DFT results

RbTmSiSe₄ in P2₁/m; r²SCAN+rVV10; distance to the next valence band: 0.32 eV
TlLa₄Te₃ in Pm3̄m; r²SCAN+rVV10, with independent particles; film's extinction coefficient k at 365 nm: 1.02; film's refractive index n at 365 nm: 2.58
KMgBO3 in P213; AMSET without the carriers' screening of phonons (r²SCAN's bands fitted to HSE06's, with spin-orbit coupling); Seebeck coefficient with 10¹⁹ holes per cm³ at 600 K by AMSET: 594 μV/K
Ba2Pt4BiSb3 in P-4m2; r²SCAN+rVV10; calculated band gap: 0.00 eV
spinel ZnIn₂O₄, T/K = 600; r²SCAN; cubic forces at classical thermal displacements percent of harmonic: 24; four phonon percent of heat carrying phonons scattering: 10; tunnelling percent of conductivity: 6
AgCu₃Co₄O₁₂ in Im3̄; r²SCAN+U; field gradient Vzz (Co): -1.30 ×10²¹ V/m²; field gradient's asymmetry (Co): 0.47; quadrupole coupling size (Co): 13.2 MHz; highest NQR line (Co): 2.76 MHz; field gradient Vzz (O): -10.9 ×10²¹ V/m²; field gradient's asymmetry (O): 0.12
CsSrVS₄ in P2₁/m; HSE06; calculated least direct gap: 2.55 eV; calculated band gap with spin-orbit coupling: 2.43 eV
MnWP₂ in P6₃/mmc; WC; density of states within about 0.4 eV of the Fermi level: 0.524 states/eV per atom; spin polarisation near the Fermi level: -6.97 %; largest spin moment on one atom: 1.567 μB
YSH in P63/mmc; SCAN0; calculated smallest direct gap: 3.913 eV
Sr₂Ca₂Sb₂O in I4/mmm; r²SCAN+rVV10; hole mass (in the ab plane): 0.27 m_e; hole mass (along c): 3.0 m_e
VTa₄MoC₆ in P3̄m1; HISS; volume: 10.4 Å³ per atom
Ba₃NiTa₂O₉ in P3̄m1; r²SCAN+U; calculated least direct gap slope with log volume: -1.94 eV; log moment slope with log volume: -0.06; hydrostatic bulk modulus: 154 GPa